DFT results

crystal, space group, method, remark, result
Cu2CdSiSe4, I-42m, r2SCAN, signs depend on the cell's orientation, e14 coefficient -0.18 C m⁻²; e36 coefficient -0.07 C m⁻²
"P-6m2 MoC(10-10) on P4/nmm SnO(001), fit 2", -, r²SCAN+rVV10, -, minimum interfacial distance 2.08 Å; dipole potential step across the interface 1.63 eV